| formula | symmetry | method | result |
|---|---|---|---|
| K₄OsO₆ | R3̄c | r²SCAN + spin-orbit coupling | hole-band spin splitting 0.00 meV; valence-band spin-splitting constant 0.00 eV Å; spin-orbit-induced spin splitting in the conduction band 0.00 meV; spin-splitting coefficient α for conduction electrons 0.00 eV Å |
| ScAg₈Al₄ | I4/mmm | r2SCAN | ε2^inter(0.5 eV) 88; ε2^inter(0.75 eV) 46; ε2^inter(1 eV) 42; ε2^inter(1.25 eV) 36; ε2^inter(1.5 eV) 22; ε2^inter(2 eV) 15 |